r2SCAN+rVV10 gives YAgS2 (I4_1md, tetragonal) a calculated density of 5.01 g/cm³, an energy relative to competing phases of 20 meV per atom and an energy of cohesion of 4.97 eV per atom.

DFT-r2SCAN predicts that Mo2IrB2 (Pnnm, orthorhombic) has a calculated density of 12.04 g/cm³, an energy relative to competing phases of 43 meV per atom, an energy of cohesion of 6.58 eV per atom and a DOS(EF) of 0.47 per eV per atom.

DFT-r2SCAN gives half-Heusler LuPtSb a calculated density of 11.93 g/cm³, an energy relative to competing phases of -217 meV per atom and an energy of cohesion of 5.50 eV per atom.

DFT-r2SCAN predicts that InGaBN3 (Imm2, orthorhombic) has a calculated density of 6.237 g/cm³, an average nearest-neighbor distance of 1.842 Å, an a-axis length of 3.019 Å, a unit cell dimension b of 3.026 Å, a lattice constant c of 13.84 Å and an average distance from the N site to the atoms in its nearest-neighbour shell of 1.873 Å.

DFT-r2SCAN gives SrBiRuO6 (P-31m, trigonal) a calculated density of 6.10 g/cm³ and an energy of cohesion of 4.57 eV per atom.

r2SCAN+rVV10 predicts that (NO2)AgF4 (I4/m) has a calculated density of 2.56 g/cm³ and an energy of cohesion of 2.94 eV per atom.

DFT-r2SCAN predicts that MgIn2S4 (I-4, tetragonal) has a calculated density of 3.54 g/cm³ and an energy relative to competing phases of 40 meV per atom. In the lab, MgIn2S4 (spinel, Fd-3m) shows a density of 4.132 g/cm³ (X-ray density).

r2SCAN+rVV10 gives AgBI4 (I222, orthorhombic) a calculated density of 4.90 g/cm³ and an energy of cohesion of 2.64 eV per atom.